| compound | symmetry | theory | result |
|---|---|---|---|
| C₅Ti₄W | R3̄m | r²SCAN+rVV10 | unit-cell volume (hexagonal axes, 30 atoms) 304.1 Å³; volume per atom 10.14 Å³ |
| Ni₂O₄Zn | I4₁/a | r²SCAN+U | unit-cell volume 275.2 Å³; number of formula units Z 4 |
| YCrB4 | Pbam | r2SCAN meta-GGA | unit-cell volume 236.2 Å³; number of formula units Z 4; volume per atom 9.840 Å³ |
| Cd2Nb2O7 | C2/m | WC | unit-cell volume (Z = 2) 338.0 Å³ |